the RPA on a second structure type (on r²SCAN's orbitals) run on CoScTe in F-43m finished: relative energy of the ZrBeSi-type form by the RPA = 277 meV per atom